| crystal | method | remark | result |
|---|---|---|---|
| cubic SiC₂N₄(110)/cubic Ge(110) stack | r²SCAN+rVV10 with HSE06 band edges | - | valence offset (film less substrate) -2.77 eV; conduction offset (film less substrate) 2.13 eV |
| orthorhombic Ba₃P₄(110)/tetragonal GeO₂(110) stack | r²SCAN+rVV10 with HSE06 band edges | - | valence offset (film less substrate) 3.64 eV; conduction offset (film less substrate) 0.956 eV |
| rhombohedral KPrS₂(0001)/monoclinic YNbO₄(22-1) stack | r²SCAN+rVV10 with HSE06 band edges | 4f levels left out | valence offset (film less substrate) 4.34 eV; conduction offset (film less substrate) 2.23 eV |
| α-Cr₂O₃(0001)/trigonal MgAl₂C₂(0001) stack | r²SCAN+rVV10 with HSE06 band edges | - | valence offset (film less substrate) -2.93 eV; conduction offset (film less substrate) -0.91 eV |
| trigonal CaCd₂As₂(0001)/rhombohedral CaCN₂(01-12) stack | r²SCAN+rVV10 with HSE06 band edges | - | valence offset (film less substrate) 2.27 eV; conduction offset (film less substrate) -1.67 eV |
| orthorhombic OsP₂(101)/rock-salt MgO(100) stack | r²SCAN+rVV10 with HSE06 band edges | - | valence offset (film less substrate) 2.24 eV; conduction offset (film less substrate) -3.07 eV |
| Fm-3m AgBr(100) on Pm-3m BaSnO3(100), fit 2 | r²SCAN+rVV10 with HSE06 band edges | - | valence offset (film less substrate) 2.06 eV; conduction offset (film less substrate) 1.42 eV |
| tetragonal InGaAs₂(112) [zincblende (110)]/cubic InSb(110) stack | r²SCAN+rVV10 with HSE06 band edges | - | valence offset (film less substrate) -0.10 eV; conduction offset (film less substrate) 0.37 eV |
| rhombohedral MoS₂(0001)/cubic InAs(111)A stack | r²SCAN+rVV10 with HSE06 band edges | - | valence offset (film less substrate) -0.842 eV; conduction offset (film less substrate) 0.278 eV |
| P-3m1 Ba5Ta4O15(0001) on Pbam Ca2SnO4(010) | r²SCAN+rVV10 with HSE06 band edges | - | valence offset (film less substrate) -0.75 eV; conduction offset (film less substrate) -0.88 eV |
| I-42d CuGaSe2(101) on I-42d ZnSnP2(101), fit 2 | r²SCAN+rVV10 with HSE06 band edges | this method missed its lab check | valence offset (film less substrate) -0.27 eV; conduction offset (film less substrate) -0.62 eV |
| tetragonal ZnGeP₂(110)/tetragonal AgGaS₂(110) stack | DFT-HSE06 | this method missed its lab check | valence offset (film less substrate) 0.74 eV; conduction offset (film less substrate) 0.33 eV |
| orthorhombic Sb₂S₃(100)/perovskite YCrO₃(001) stack | r²SCAN+rVV10 with HSE06 band edges | - | valence offset (film less substrate) 0.541 eV; conduction offset (film less substrate) -2.11 eV |
| cubic Li₂S(110)/tetragonal CuInSe₂(110) stack | r²SCAN+rVV10 with HSE06 band edges | - | valence offset (film less substrate) -1.78 eV; conduction offset (film less substrate) 1.81 eV |
| tetragonal InGaSb₂(112) [zincblende (110)]/tetragonal CdZnTe₂(100) [zincblende (110)] stack, lattice match 3 | r²SCAN+rVV10 | not checked against measurements | valence offset (film less substrate) 0.66 eV; conduction offset (film less substrate) -0.60 eV |
| P63/mmc BN(0001) on Pm-3m CsAu(110) | r²SCAN+rVV10 with HSE06 band edges | - | valence offset (film less substrate) -3.13 eV; conduction offset (film less substrate) 1.32 eV |
| tetragonal CaO₂(001)/rhombohedral NaTmS₂(0001) stack | r²SCAN+rVV10 with HSE06 band edges | 4f levels left out | valence offset (film less substrate) -2.32 eV |
| monoclinic HfO₂(11-1)/monoclinic BiO₂(11-1) stack | r²SCAN+rVV10 with HSE06 band edges | - | valence offset (film less substrate) -0.0350 eV; conduction offset (film less substrate) 3.32 eV |
| P21 HfZrO4(10-2) [ferroelectric hafnia (210)] on P3121 GeO2(10-10) | r²SCAN+rVV10 with HSE06 band edges | - | valence offset (film less substrate) 0.668 eV; conduction offset (film less substrate) 0.956 eV |
| cubic Si(110)/tetragonal CuGaS₂(110) stack | r²SCAN+rVV10 | not checked against measurements | valence offset (film less substrate) 0.49 eV; conduction offset (film less substrate) -0.06 eV |
| F-43m GaP(100) on P42/nmc ZrO2(100) | r²SCAN+rVV10 with HSE06 band edges | - | valence offset (film less substrate) 3.46 eV; conduction offset (film less substrate) -0.02 eV |
| hexagonal LaSeF(10-12)/β-YSF(0001) stack, lattice match 4 | r²SCAN+rVV10 with HSE06 band edges | - | valence offset (film less substrate) 0.679 eV; conduction offset (film less substrate) -0.407 eV |
| trigonal CaMg₂Sb₂(10-11)/hexagonal CaAgAs(10-10) stack | r²SCAN+rVV10 with HSE06 band edges | - | valence offset (film less substrate) -1.06 eV |
| cubic Li₂S(111)/trigonal Ge₂As₂Te₅(0001) stack | r²SCAN+rVV10 with HSE06 band edges | - | valence offset (film less substrate) -1.15 eV; conduction offset (film less substrate) 2.72 eV |